Simulation summary

With HSE06+D3, we obtain for Sn12PoS23 [P1] a volume of the conventional unit cell of 867.2 Å³, a number of formula units Z of 1 and a volume per atom of 24.09 Å³.
Calculations on Hg2CdO2(SeO4) [P-1, no. 2] with r²SCAN+rVV10 yield a volume of the conventional unit cell (20 atoms) of 303.6 Å³ and a volume per atom of 15.18 Å³.
With DFT (PBE), we obtain for BaAuSn [P-62m] a volume of the conventional unit cell (9 atoms) of 272.7 Å³.
With BEEF-vdW, we obtain for ilmenite cobalt(II) titanate a volume of the conventional unit cell (hexagonal axes) of 317.1 Å³, a number of formula units Z of 6 and a volume per atom of 10.57 Å³.
With DFT (PBEsol), we obtain for MgAl2S4 [P-42m] a volume of the conventional unit cell (7 atoms) of 150.4 Å³ and a volume per atom of 21.49 Å³.
Calculations on Ru2CoNi2Al3 [R3m, no. 160] with r2SCAN meta-GGA yield a volume of the conventional unit cell (hexagonal axes, Z = 3) of 297.5 Å³.
With PW91, we obtain for vacancy-ordered double perovskite Cs2GeCl6 [Fm-3m] a volume of the conventional unit cell (Z = 4) of 1174 Å³.
Calculations on ZrNbSi2 [Pmmm, no. 47] with DFT (PBE) yield a volume of the conventional unit cell (Z = 1) of 68.19 Å³ and a volume per atom of 17.05 Å³.